[r2SCAN meta-GGA] Fe2AgGe [I4/mmm, tetragonal]: unit cell volume (Z = 4) = 237.1 Å³, volume per atom = 14.82 Å³
[r2SCAN meta-GGA] Ba2Rh3CuP4 [C222]: unit-cell volume (Z = 2) = 395.0 Å³
[r2SCAN meta-GGA] NbAs [I4_1md, tetragonal]: unit cell volume = 140.8 Å³, number of formula units Z = 4
[MS2] lacunar spinel GaV4S8 [F-43m, cubic]: cell volume = 951.1 Å³, number of atoms in the cell = 52